* CeOsP2 in R-3m, rhombohedral, 189Os Mössbauer spectroscopy: r²SCAN isomer shift against a source of ¹⁸⁹Ir (Os) 0.36 mm/s